With HSE06, we obtain for O<sub>5</sub>Po<sub>2</sub>Rb<sub>2</sub> (Ima2, no. 46) a theoretical minimum direct band gap of 3.64 eV.
With r2SCAN+rVV10, we obtain for PtRb<sub>2</sub>Se<sub>2</sub> (Immm, no. 71) a volume per atom of 29 Å3/atom.